## TiMo [No. 227]
PBEsol results
conventional cell volume (Z = 8): 247.3 Å³